First-principles data

| Formula | Space group | Theory | Energy above hull [meV/atom] | Cohesive energy [eV/atom] | States at Fermi level [per eV per atom] | Unenhanced Sommerfeld coefficient [mJ/(mol K²)] | Density [g/cm³] | Formation energy with spin-orbit coupling [eV/atom] |
|---|---|---|---|---|---|---|---|---|
| Co4Au2Si7 | C2/m | r2SCAN | 72 | 4.77 | 0.45 | 13.7 | 7.80 | -0.286 |
| TaPd<sub>5</sub>Pt<sub>2</sub> | #55 | r2SCAN | 5 | 5.38 | 0.65 | 12.32 | 15.08 | -0.394 |